Compound, Space group, Case, Functional, a*, Color coordinate b*, C* value in CIELAB colour space, Solar absorptance αs (flat surface) [%], Width of the spectral range with hyperbolic behavior [eV]
Li5Ti8O16, "P-42m, #111", "wavelength: 555, thickness: 200", r2SCAN, -3, 17, 17, 58, 0.74